- orthorhombic Sr3As4(010) surface (space group Fdd2, #43), 13.3 Å thick film: DFT (PBEsol) valence band maximum below the vacuum level 3.40 eV
- GeSb2SeTe3, freestanding sheet, biaxially strained in plane by +2.4%: DFT (PBEsol) average nearest-neighbor distance ⟨d_NN⟩ 2.934 Å, separation of the outermost nuclei along the surface normal 10.37 Å, d_min(Se–first shell) 2.999 Å, largest Se–ligand distance in the first coordination shell 3.000 Å
- orthorhombic CoICl (space group I212121, #24): r2SCAN meta-GGA magnetic moment 0.00 μ_B/atom
- tetragonal Ba2CaH2Te2 (space group I4/mmm, #139): r2SCAN meta-GGA theoretical VBM–CBM gap 2.10 eV